Li2InGaS4 in I-4 by r²SCAN → unit cell volume 342.2 Å³, number of atoms in the cell 16, volume per atom 21.39 Å³
Cu2Ga2Sn in P-3m1 by HSE → unit cell volume (Z = 1) 88.99 Å³, volume per atom 17.80 Å³
Ag2SbTe3 in Immm by r²SCAN+rVV10 → unit cell volume (12 atoms) 317.0 Å³
Ba2Ag in Fm-3m by r²SCAN → unit cell volume (12 atoms) 534.8 Å³
TiCu2Zn in F-43m by LAK → unit cell volume 220.0 Å³, number of atoms in the cell 16, volume per atom 13.75 Å³
Cr2WMoN4 in P-6m2 by SevenNet-0 (machine-learned potential) → unit cell volume (8 atoms) 75.32 Å³
RbGeSbI6 in P312 by r²SCAN+SOC → unit cell volume (9 atoms) 424.1 Å³
TaMoSSe3 in P3m1 by rev-vdW-DF2 → unit cell volume 123.5 Å³, number of formula units Z 1